{"compound": "chalcopyrite GaAgSe2", "space_group": "#122", "system": "Se-site vacancy, Δμ at the growth limit of lowest defect ΔHf", "method": "r2SCAN with HSE06 band edges", "E_form (EF at midgap) [eV]": 1.90}
{"compound": "C22H28Cl6O9", "space_group": "#160", "method": "r2SCAN+rVV10", "mean Bader atomic volume of carbon [Å³]": 7.9, "mean Bader atomic volume of hydrogen [Å³]": 5.5, "mean Bader atomic volume of oxygen [Å³]": 15.4, "mean Bader atomic volume of chlorine [Å³]": 29.9}
{"compound": "ordered PbS0.5Te0.5", "space_group": "#160", "method": "r²SCAN", "remark": "doubtful", "effective mass of electrons [m0]": 0.16}
{"compound": "Hf2Nb2Rh", "space_group": "I4/mmm", "method": "r²SCAN", "hyperbolic window width [eV]": 0.00, "average imaginary part of the interband relative permittivity (800–2500 nm)": 50}
{"compound": "ZnBiO3", "space_group": "#146", "system": "O-site Cl, 9b site (0.01, 0.31, 0.88), in equilibrium with the compound's decomposition products", "method": "r2SCAN with HSE06 band edges", "remark": "further charges may be stable", "E_form (EF at midgap) [eV]": 2.33}
{"compound": "Ir2RhFe2Y2B4", "space_group": "#69", "method": "r²SCAN", "electron occupation of the 4d subshell per yttrium atom": 1.9, "occupied Y 4d band centre relative to EF [eV]": -3.01, "electron occupation of the 3d subshell per iron atom": 6.9, "occupied Fe 3d band centre relative to EF [eV]": -1.88, "electron occupation of the 4d subshell per rhodium atom": 8.2, "occupied Rh 4d band centre relative to EF [eV]": -3.14}
{"compound": "Hf2S", "space_group": "P63/mmc", "system": "+1.5% biaxial strain in the (0001) plane", "method": "PBEsol", "frequency of the lowest Γ-point optical mode (negative values denote imaginary frequencies) [1/cm]": 76.37}
{"compound": "LiNbO3-type ZnPbO3", "space_group": "#161", "system": "calculated at 600 K", "method": "r²SCAN", "size of cubic forces relative to harmonic forces in per cent for classical thermal motion": 25, "percent of heat-carrying phonon scattering due to four-phonon processes": 17, "percentage of κ_lat carried by phonon coherences": 18}